Calculated properties

CoYLa (Immm), -0.8% [100] uniaxial strain by PET-OMat-S (machine-learned potential) → lowest optical phonon at the zone centre (negative if imaginary) 38.78 cm⁻¹
wurtzite-stannite CdCu2SiSe4 by PBEsol → volume 21.9 Å³ per atom
MnCd2Se3 (P63mc) by PBEsol (remark: not the ground state) → lowest optical phonon at the zone centre (negative if imaginary) 20.66 cm⁻¹
Rh2Ce (Fd-3m) by r2SCAN → states at the Fermi level per eV per atom of its element (Ce 5d) 0.40, states at the Fermi level per eV per atom of its element (Ce 4f) 2.15, states at the Fermi level per eV per atom of its element (Rh 4d) 0.50
TlAgSc2 (Fm-3m) by r2SCAN+rVV10 → density 7.90 g/cm³, energy above competing phases 9 meV/atom, cohesive energy 3.84 eV/atom, states at Fermi level 0.74 per eV per atom
Pb3O4 (Pbam), Zn atom occupying a Pb lattice site (ZnPb) (site 2 of 2), sublattice concentration 1/12 by r2SCAN+rVV10 → calculated widest gap near the Fermi level 1.439 eV, calculated gap between filled and empty levels 1.439 eV [experiment: undoped Pb3O4 (red lead, P42/mbc): band gap 2.14 eV]
In7Au (Fm-3m) by r2SCAN → elastic constant (C11) 52.4 GPa, elastic constant (C12) 44.1 GPa, elastic constant (C44) 4.7 GPa
Ga2ZnGeN4 (I-42m), vacancy on the Ge sublattice (VGe), in equilibrium with the host's decomposition products by r2SCAN with HSE06 band edges (remark: further charges may be stable) → formation energy with Fermi level at valence band top (charge +4) 3.74 eV, formation energy with Fermi level at valence band top (charge +3) 4.19 eV, formation energy with Fermi level at valence band top (charge +2) 4.81 eV, formation energy with Fermi level at valence band top (charge +1) 5.93 eV, formation energy with Fermi level at valence band top (charge 0) 7.62 eV, formation energy with Fermi level at valence band top (charge -1) 9.65 eV
Ti2WMoC4 (C2/m) by r2SCAN → volume 10.2 Å³ per atom
Hf3Ca2O8 (C2/m), n-type carriers by HSE06+SOC → highest power factor over relaxation time (300 K) 6.2 ×10¹⁰ W/(m K² s), highest power factor over relaxation time (600 K) 20 ×10¹⁰ W/(m K² s), highest power factor over relaxation time (900 K) 37 ×10¹⁰ W/(m K² s)
CdK6Te4 (P63mc) by r2SCAN+rVV10 → field gradient Vzz (Cd) 0.44 ×10²¹ V/m², field gradient's asymmetry (Cd) 0.00
Pm-3m TbMg(111)/Pnma SnSe(100) interface by r2SCAN+rVV10 (remark: this method failed a lab check: work of separation) → work of separation 2.15 J/m²
ZrMnF6 (R-3), constrained to the MnVF6 lattice by LDA → net magnetic moment 0.62 μB per atom
Zn3Cd3SSe5 (P3m1) by Stillinger-Weber (force field) → bulk modulus 63 GPa
Ru3B4 (P63/mmc) by revTPSS → density 8.71 g/cm³, states at Fermi level 0.24 per eV per atom
Cu7AgGe8O8N8 (Cm) by r2SCANh → net magnetic moment 0.00 μB per atom
Pd9AlIn2 (Immm), +2.4% biaxial strain in the (001) plane by r2SCAN → lowest optical phonon at the zone centre (negative if imaginary) 54.57 cm⁻¹
YAs/ZnS(001) interface by r2SCAN with HSE06 band edges (remark: this method failed a lab check: a barrier's change between two contacts on one III–V crystal; this method failed a lab check: a barrier's change between two nitrides or other such compounds on Si or Ge) → electron barrier 0.631 eV, hole barrier 2.73 eV
Sn4Pd2EuNa (Amm2) by r2SCAN → states at Fermi level with spin-orbit coupling 0.56 per eV per atom
IrZr on amorphous HfO2 by r2SCAN (remark: a learned potential made the glass; this method failed a lab check: effective work function on HfO₂) → effective work function 3.81 eV
Al4Cu3Rh (P4/mmm) by r2SCAN → nearest neighbours (Cu–Al) 2.55 Å, nearest neighbours (Rh–Al) 2.56 Å
WSbI (P63mc) by r2SCAN+rVV10 → shear modulus 34 GPa, Young's modulus 81 GPa
Al11Hf4Si (Pmmm) by r2SCAN → reflectance (450 nm) 57 %, reflectance (550 nm) 59 %, reflectance (633 nm) 61 %, reflectance (650 nm) 61 %
AcNd2Rb3S6 (C2/m) by r2SCAN+rVV10 → electron density of states mass 1.2 m_e, effective density of conduction states at 300 K 3.4e+19 per cm³, distance to the next conduction band 0.41 eV, hole mass 1.3 m_e, hole density of states mass 2.2 m_e, effective density of valence states at 300 K 8.1e+19 per cm³
CdTcO4Br (C2/m) by r2SCAN → gap slope with pressure -377 meV/GPa, calculated gap slope with log volume 5.09 eV, calculated least direct gap slope with log volume 4.89 eV, hydrostatic bulk modulus 13.5 GPa
Ga6Pr (P4/nbm) by r2SCAN → electrons per atom (filled shells, Pr 5d) 2.3, band centre from the Fermi level (filled shells, Pr 5d) -2.51 eV, electrons per atom (filled shells, Ga 4s) 1.0, band centre from the Fermi level (filled shells, Ga 4s) -6.72 eV, electrons per atom (filled shells, Ga 4p) 2.0, band centre from the Fermi level (filled shells, Ga 4p) -3.71 eV
Fm-3m Ag(110) on Pbcm TlF(001), fit 3 by r2SCAN+rVV10 → shortest distance across 2.47 Å, interface dipole 0.493 eV
Bi2AgSe4 (C2/m) by r2SCAN+rVV10 → elastic constant (C11) 66.4 GPa, elastic constant (C12) 37.1 GPa, elastic constant (C13) 33.8 GPa, elastic constant (C22) 88.6 GPa, elastic constant (C23) 32.3 GPa, elastic constant (C33) 44.2 GPa
PtPdSb4 (P21/c) by r2SCAN → interband ε2 (3 eV) 24, interband ε2 (5 eV) 7.1
Ir3BiBa2O12 (C2/m) by r2SCAN → net magnetic moment 0.00 μB per atom
V5Ca3O12 (C2/c) by r2SCAN+U → hole mass (at 16° from the normal to the bc plane) 6.6 m_e, hole mass (along b) 9.8 m_e, hole mass (at 16° from c) 14 m_e
C14H11O4Rb (C2/c) by r2SCAN+rVV10 shifted to the HSE06 gap → refractive index at long wavelengths 1.74, electronic permittivity 3.03, refractive index at 589 nm 1.78, birefringence at long wavelengths 0.245, birefringence at 589 nm 0.279, Abbe number 23